DFT results

Task: estimate the r2SCAN result for ordered CaGa$_{3.5}$Al$_{0.5}$ [P-4m2, No. 115].
Answer: volume per atom 19.8 Å³ per atom

Task: estimate the HSE06 + spin-orbit coupling result for the SiGe (Ge content 78.125%)/SiGe (Ge content 40.625%) heterojunction, (001) orientation, at the in-plane lattice constant of Ge.
Answer: band offset CBM(Si$_{0.59375}$Ge$_{0.40625}$) − CBM(Si$_{0.21875}$Ge$_{0.78125}$) -0.394 eV, band offset VBM(Si$_{0.21875}$Ge$_{0.78125}$) − VBM(Si$_{0.59375}$Ge$_{0.40625}$) 0.196 eV, computed energy gap of Si$_{0.21875}$Ge$_{0.78125}$ 0.813 eV and computed energy gap of Si$_{0.59375}$Ge$_{0.40625}$ 0.614 eV

Task: estimate the WC result for Na4BrCl3 [Pm-3m] (remark: doubtful: it includes the strain energy of another functional's geometry).
Answer: enthalpy of mixing ΔH$_{mix}$ from the Fm-3m end members NaCl and NaBr 9.297 meV/atom

Task: estimate the r2SCAN+rVV10 result for Ba$_{5}$Cu$_{2}$S$_{6}$ [Pbam, No. 55].
Answer: E_above_hull 106 meV/atom, cohesive energy E$_{c}$ 4.75 eV/atom and mass density 4.54 g/cm3